{"compound": "Na2GeO3", "space_group": "Cmc21", "system": "gap: G0W0", "method": "the Bethe-Salpeter equation (on r²SCAN's bands, from G0W0's gap)", "calculated first bright exciton energy (based on the G0W0 gap) [eV]": 5.48}
{"compound": "rhombohedral caesium hexafluoroantimonate (CsSbF6)", "space_group": "R-3", "method": "the Bethe-Salpeter equation (on r²SCAN's bands, from G0W0's gap)", "calculated first bright exciton energy (based on the G0W0 gap) [eV]": 8.19}